First-principles data

- monoclinic Pd2VSe6 [C2/m]: r²SCAN+rVV10 formation energy -0.46 eV per atom
- tetragonal Na3Mg2H7 [I4/mmm]: r²SCAN shifted to the HSE06 gap refractive index at 589 nm (across c) 1.79, refractive index at 589 nm (along c) 1.78
- orthorhombic AsOF [Pna2_1]: r²SCAN+rVV10 mean Bader charge (As) 1.93 e, mean Bader charge (O) -1.21 e, mean Bader charge (F) -0.72 e
- La4SiO8 [Pnma], at 300 K: r2SCAN frequency below which heat is carried (50%) 60 cm-1, frequency below which heat is carried (90%) 256 cm-1
- orthorhombic ScFeCo [Imma]: r2SCAN density of states within about 0.2 eV of the Fermi level 0.515 states/eV per atom, spin polarisation near the Fermi level -33.11 %, largest spin moment on one atom 2.591 μB
- triclinic CuIn3Se5 [P1]: r²SCAN+rVV10 volume 26.7 Å³ per atom
- hexagonal Zr6FeBi2 [P-62m]: r2SCAN bulk modulus 104 GPa
- rhombohedral Mg5ZnS3Se3 [R3]: r2SCAN static dielectric constant 7.0
- Co3CuAl2 [P4mm]: PBEsol+SOC net magnetic moment 0.41 μB per atom
- Li2TeF6 [P-31m]: LDA formation energy -2.69 eV per atom
- SrZr4(PO4)6 [R-3], interstitial Sr: r²SCAN with HSE06 band edges (remark: further charges may be stable) unpaired electrons (charge +2) 0.00, unpaired electrons (charge +1) 1
- orthorhombic V6Cr5Co [Immm]: r2SCAN plasma frequency 4.42 eV, rms Fermi velocity 3.88 ×10⁵ m/s, resistivity times mean free path 11.2 ×10⁻¹⁶ Ω m², lowest plasma frequency 3.87 eV, highest plasma frequency 4.95 eV, resistivity times mean free path along best axis 9.43 ×10⁻¹⁶ Ω m²
- usovite-type Ba2CaMnFe2F14: r²SCAN+U quadrupole coupling size (Ca) 3.03 MHz, highest NQR line (Ca) 0.584 MHz, field gradient Vzz (Mn) -5.27 ×10²¹ V/m², field gradient's asymmetry (Mn) 0.72, quadrupole coupling size (Mn) 42.1 MHz, highest NQR line (Mn) 11.7 MHz
- rhombohedral ordered PbS0.8Te0.2 [R-3m], (11-20) plane strained biaxially by +2%: r²SCAN+rVV10 computed smallest direct gap 0.710 eV
- alpha-Al2O3 [R-3c], Mg on Al's site next to a vacancy of Al: HSE06 (remark: Mg_Al–v_Al(+2) can rearrange into a lower defect; the host may rearrange around Mg_Al–v_Al(+2); Mg_Al–v_Al can rearrange into a lower defect; v_Al(+3) can rearrange into a lower defect; the host may rearrange around v_Al(+3); v_Al can rearrange into a lower defect) binding energy (positive if they attract) (Fermi level at the valence band's top) 0.55 eV
- tetragonal CdBi2 [I4/mmm]: r²SCAN+rVV10 field gradient Vzz (Cd) -14.0 ×10²¹ V/m², field gradient's asymmetry (Cd) 0.00, field gradient Vzz (Bi) -14.4 ×10²¹ V/m², field gradient's asymmetry (Bi) 0.00, quadrupole coupling size (Bi) 147 MHz, highest NQR line (Bi) 24.4 MHz